First-principles data

We ran r2SCAN+rVV10 on the (11-1) surface plane of CsSe3Sn in P-1, no. 2 and found that its E_surf is 0.2 J/m^2.